C10H10F6IN2P (C2/m, monoclinic), -1.5% biaxial strain in the (100) plane, other dimensions held | HSE06+D3(BJ) | calculated smallest direct gap: 4.674 eV
ordered Mg0.8Zn0.2O (I4/m, tetragonal) | DFT-HSE06 | formation energy: -2.5 eV per atom
SrAuSi3 (I4mm) | PBEsol with spin–orbit coupling | electron phonon coupling lambda: 0.43 | three lowest branches share of lambda: 24 % | superconducting temperature: 0.54 K | superconducting temperature anisotropic: 0.69 K | superconducting temperature by McMillan's formula: 0.68 K | superconducting temperature by Allen and Dynes formula: 0.69 K [measured: superconducting temperature = 1.6 K (BaNiSn3 type, polycrystal, zero magnetic field, electrical resistivity)]
ordered Ba0.8Ca0.2Se (R-3m, rhombohedral) | r2SCAN+rVV10 | rms displacement at 298 K (Ba, c): 0.101 Å | rms displacement at 298 K (Ba, perpendicular to c): 0.098 Å | rms displacement at 298 K (Ca, c): 0.102 Å | rms displacement at 298 K (Ca, perpendicular to c): 0.111 Å | rms displacement at 298 K (Se, c): 0.103 Å | rms displacement at 298 K (Se, perpendicular to c): 0.102 Å
NaBa2TlI6 (R3, rhombohedral) | r2SCAN+D4 | volume: 48 Å³ per atom
SrTaNO2 (Ima2, orthorhombic) | PET-OMAD-S (machine-learned potential) | volume: 13 Å³ per atom
MnGaSi (I4/mmm, tetragonal) | DFT-r2SCAN | net magnetic moment: 0.0 μB per atom
vanadium oxydifluoride (Imm2, orthorhombic), ultrathin sheet, 3 layers | LDA+U | surface ionization energy: 7.9 eV